[HSE03] AlB2-type ZrB2 [P6/mmm, hexagonal]: density of states within about 0.4 eV of the Fermi energy = 0.098 states/eV per atom
[r²SCAN] ScRuH3 [Cmc21, orthorhombic]: hole effective mass along c = 2.0 m_e, mh* along a = 3.1 m_e, hole effective mass along the b axis = 3.8 m_e
[r²SCAN] PaCo2SiC [Cmcm, orthorhombic]: calculated energy gap = 0.00 eV
[r²SCAN] LiTl2US4 [P2/m, monoclinic]: VB1–VB2 splitting in the spin channel of the VBM = 0.03 eV
[r2SCAN+U] RbV(HPO3)2 [Cmc21, orthorhombic]: elastic stiffness constant C44 = 14.4 GPa, elastic stiffness constant C55 = 14.1 GPa, elastic stiffness constant C66 = 46.0 GPa
[r2SCAN+rVV10] SbTe [Imm2, orthorhombic]: real part of the dielectric constant at a wavelength of 633 nm = -5.5, imaginary permittivity ε″ at 633 nm = 24
[r2SCAN+rVV10] Pnma K2SO4(001)/Pnma GeSe(100) junction: ideal work of separation (W_sep) = 0.27 J m-2, d_min (film–substrate) = 3.02 angstrom, interface dipole barrier = -0.57 eV
[r²SCAN] CaNiPtGe2 [I-4m2]: PDOS(EF) of calcium 3d orbitals per eV per atom of Ca = 0.35, PDOS(EF) of nickel 3d orbitals per eV per atom of Ni = 0.90, PDOS(EF) of platinum 5d orbitals per eV per atom of Pt = 0.47, PDOS(EF) of germanium 4s orbitals per eV per atom of Ge = 0.046, PDOS(EF) of germanium 4p orbitals per eV per atom of Ge = 0.42
[r²SCAN] Na3EuTi2Nb2O12 [P1, triclinic]: effective mass of electrons at an angle of 18° to the crystallographic b axis = 7.3 m_e, effective electron mass at 18° to the a* axis = 14 m_e
[optB86b-vdW] LiVPd2 [P4/mmm, tetragonal]: density of states within about 0.2 eV of the Fermi energy = 0.833 states/eV per atom, average Fermi velocity = 3.582 10⁵ m/s
[r²SCAN] Nd2CdGe2 [P4/mbm, tetragonal]: small-sphere absorption in water over the 400–700 nm range = 11 μm²/μm³, small-sphere absorption in water over the 700–1350 nm range = 4.3 μm²/μm³
[r²SCAN] CaTiAs2O8 [P-3, trigonal]: cell volume per atom = 13.5 A^3/atom
[r2SCAN+rVV10] Tc2Br3F3 [P2/c, monoclinic]: electron effective mass at 2° from the c axis = 29 m_e, effective electron mass at 2° to the a* axis = 36 m_e
[r2SCAN+rVV10] ZrSSe/Mo0.25W0.75Te2 bilayer (remark: unreliable, as it has next to no gap): interface binding energy = 15.9 meV Å⁻², d_interlayer = 3.66 angstrom, interfacial dipole step ΔV = 0.226 eV
[r²SCAN] Er(SeO3)F [P21/c] (remark: without LO-TO splitting): highest phonon wavenumber at q = 0 (without LO–TO splitting) = 841 cm⁻¹
[r²SCAN] Cr2B9P13 [P3m1]: cell volume per atom = 12.3 A^3/atom
[r²SCAN] Ba3Pt2In [P21/c, monoclinic]: bulk resistivity times mean free path along the axis where the product is largest = 68.5 ×10⁻¹⁶ Ω m²
[r²SCAN] K2Ca2(CO3)3 [R3]: Bader volume averaged over K sites = 19.6 Å^3, Bader volume averaged over Ca sites = 11.7 Å^3, Bader volume averaged over C sites = 3.2 Å^3, Bader volume averaged over O sites = 15.4 Å^3
[r²SCAN] Cm6ReO12 [R-3, rhombohedral]: net magnetisation = 0.00 μB per formula unit
[r2SCAN+rVV10] InGe6Te8 (0001) [R-3, rhombohedral]: workfunction = 5.16 eV
[r2SCAN+D4] S4O12 [P-421c]: lattice energy UL = 100.7 kJ/mol, lattice energy E_latt excluding the dispersion term = 36.8 kJ/mol
[HSE] Ca3Y3AgS8 [R-3m, rhombohedral]: calculated direct gap Eg^dir = 1.29 eV, calculated Eg (with SOC) = 1.09 eV
[HSE] Ta2CSb2 [R-3m]: calculated energy gap = 0.00 eV
[GGA-PBEsol] Mn2RuSi [Pmmm] (remark: doubtful): lowest ω_opt(Γ) (< 0 if imaginary) = 142.6 cm⁻¹
[r²SCAN] NiCu3 (10-11) [R-3m, rhombohedral], outermost layer a half layer of Cu, subsurface Cu and Ni: sphere-integrated magnetisation of the outermost nickel atoms = 0.56 Bohr magnetons
[r2SCAN+U] α-CoV2O6 [C2/m, monoclinic], at 300 kelvin: third-order force as a percentage of the second-order force for classical thermal displacements = 15, 100 × τ_4ph⁻¹/τ_total⁻¹ for heat-carrying modes = 9, 100 × κC/(κP + κC) = 10
[r²SCAN] SrLaAlO4 [I4mm, tetragonal]: maximum polar LO phonon wavenumber = 714 cm⁻¹
[r²SCAN] LaRu2B2 [I4/mmm, tetragonal]: plasma frequency = 3.62 eV, Fermi velocity vF (rms) = 4.42 ×10⁵ m/s, bulk resistivity × electron mean free path = 17.2 ×10⁻¹⁶ Ω m², ωp,min = 2.29 eV, maximum plasma energy ħω_p = 4.13 eV, product of resistivity and electron mean free path along the most favourable axis = 13.3 ×10⁻¹⁶ Ω m²
[r²SCAN] LaFe2SiB [I4mm, tetragonal]: N(EF) = 0.53 per eV per atom
[HSE] Ag2MgF4 [Cmmm, orthorhombic]: calculated energy gap = 3.24 eV
[r2SCAN+rVV10] Ba2Au3GaSb4 [P-4m2]: L* (CIELAB colour) = 76, a* = -2, b* coordinate in CIELAB colour space = 1, CIELAB chroma C* = 2
[vdW-DF3-opt1] CaLa2Pd (110) [Pnma, orthorhombic], 9.0-Å-thick slab (remark: doubtful: it includes the strain energy of another functional's geometry): surface formation energy = 1.07 J m-2